First-principles data

crystal, symmetry, case, method, result
MgHgS₂(10-10) slab, P3m1, "terminated by HgS over MgS, from the bulk band edges", HSE06, surface IP 6.60 eV
Ag2HgGeS4, I-42m, interstitial H, HSE06, ε(+1/0) − Ev 1.22 eV; Ec − ε(+1/0) 0.01 eV
Sn2Ge4SeTe5, Pm, "neutral Te vacancy (site 3 of 5), 24-atom cell, from the pure elements", PET-MAD-S 1.6 (machine-learned potential), defect formation enthalpy ΔHf 1.49 eV
TlCoF4, C2/c, -, r²SCAN+U shifted to the HSE06 gap, RI at 589 nm (11° from the c axis) 1.91; index of refraction along b at a wavelength of 589 nm 1.93; principal refractive index at 589 nm (10° from a) 2.06
Sr₂NiZn₂P₃, P6₃/mmc, -, r2SCAN, rigidity modulus 46.8 GPa; Young's modulus E 116 GPa; Poisson's coefficient ν 0.24; ρ_calc 4.71 g/cm3; K 74.9 GPa; universal elastic anisotropy index 0.11
Sr₈Bi₄OF₂(103) slab, I4/mmm, "terminated by SrO over Sr, from the bulk band edges", r²SCAN+rVV10, surface EA 1.06 eV
Sr2CdS3, Immm, -, r2SCAN, average volume per atom 25.1 Å³/atom
KCeCuCl₆, C2/c, -, r²SCAN+rVV10, electron spin polarisation at εF 100 %